{"formula": "Zr6N6Te2S", "sg": "P-31m, no. 162", "xc": "DFT (r2SCAN)", "volume of the conventional unit cell (15 atoms) [Å³]": 241.8, "volume per atom [Å³]": 16.12}
{"formula": "Mg5ZnO6", "sg": "C2/m", "xc": "DFT (PBE)", "volume of the conventional unit cell (24 atoms) [Å³]": 232.9}
{"formula": "InAl7N2Sb6", "sg": "Pmm2", "xc": "DFT (PBEsol)", "volume of the conventional unit cell (16 atoms) [Å³]": 367.5}
{"formula": "BiVC2", "sg": "P63mc, no. 186", "xc": "PET-OMAD-S+D3(BJ) (machine-learned potential)", "remark": "doubtful: it relaxed to a cell whose proportions differ from the given one's by over 8%", "volume of the conventional unit cell (8 atoms) [Å³]": 124.1}
{"formula": "In3Al2As3Sb2", "sg": "Imm2, no. 44", "xc": "DFT (r2SCAN)", "volume of the conventional unit cell [Å³]": 573.1, "number of formula units Z": 2}
{"formula": "InGaB2N4", "sg": "I-42m", "xc": "DFT (r2SCAN)", "volume of the conventional unit cell (16 atoms) [Å³]": 147.6}
{"formula": "ScTa5", "sg": "C2/m, no. 12", "xc": "DFT (PBEsol)", "volume of the conventional unit cell [Å³]": 220.2, "number of atoms in the cell": 12}
{"formula": "Mg3AsClI2", "sg": "Pm, no. 6", "xc": "DFT (LDA)", "volume of the conventional unit cell [Å³]": 217.2, "number of formula units Z": 1}
{"formula": "YZn3Al2", "sg": "P6/mmm, no. 191", "xc": "optB88-vdW", "volume of the conventional unit cell (Z = 1) [Å³]": 108.2, "volume per atom [Å³]": 18.04}
{"formula": "Ca3Ga3Si2SbO14", "sg": "P321, no. 150", "xc": "DFT (r2SCAN)", "volume of the conventional unit cell (Z = 1) [Å³]": 285.1}
{"formula": "NaLiBa2F6", "sg": "I4/m, no. 87", "xc": "DFT (r2SCAN)", "volume of the conventional unit cell [Å³]": 276.6, "number of atoms in the cell": 20}
{"formula": "TiIn3", "sg": "I4/mmm, no. 139", "xc": "DFT (r2SCAN)", "volume of the conventional unit cell (Z = 2) [Å³]": 168.1, "volume per atom [Å³]": 21.01}
{"formula": "Pd5Pt2", "sg": "C2/m", "xc": "DFT (PBEsol)", "volume of the conventional unit cell (Z = 2) [Å³]": 205.1}
{"formula": "Co2Si3Ge", "sg": "Pn-3m", "xc": "DFT (r2SCAN)", "volume of the conventional unit cell [Å³]": 155.5, "number of atoms in the cell": 12}
{"formula": "Cd2CoMnSi2O10", "sg": "P-1, no. 2", "xc": "DFT (r2SCAN)", "volume of the conventional unit cell (Z = 1) [Å³]": 170.4}
{"formula": "AgAuTcI6", "sg": "R3, no. 146", "xc": "r2SCAN+rVV10", "volume of the conventional unit cell (hexagonal axes) [Å³]": 889.7, "number of atoms in the cell": 27}
{"formula": "Nb2O5", "sg": "Pmmn, no. 59", "xc": "PET-OMat-S (machine-learned potential)", "volume of the conventional unit cell [Å³]": 205.8, "number of formula units Z": 2}
{"formula": "AcHFI", "sg": "R3m, no. 160", "xc": "rVV10", "volume of the conventional unit cell (hexagonal axes, 12 atoms) [Å³]": 284.1}
{"formula": "SrZnSn3", "sg": "I4mm, no. 107", "xc": "DFT (r2SCAN)", "volume of the conventional unit cell [Å³]": 277.2, "number of atoms in the cell": 10}
{"formula": "RbPbBr3", "sg": "Pnma, no. 62", "xc": "DFT (r2SCAN)", "volume of the conventional unit cell [Å³]": 721.4, "number of formula units Z": 4, "volume per atom [Å³]": 36.07}
{"formula": "Hf3NbO8", "sg": "Pmm2", "xc": "MACE-MPA-0 (machine-learned potential)", "volume of the conventional unit cell [Å³]": 134.3, "number of atoms in the cell": 12, "volume per atom [Å³]": 11.19}
{"formula": "SrCaAu2P2", "sg": "Imm2, no. 44", "xc": "DFT (r2SCAN)", "volume of the conventional unit cell (24 atoms) [Å³]": 528.8, "volume per atom [Å³]": 22.03}
{"formula": "Sr2Ni4MgZn5", "sg": "Cmmm, no. 65", "xc": "BLYP", "volume of the conventional unit cell [Å³]": 444.4, "number of formula units Z": 2}
{"formula": "GdCoGa2", "sg": "Cmmm, no. 65", "xc": "DFT (PBEsol)", "volume of the conventional unit cell [Å³]": 281.1, "number of formula units Z": 4}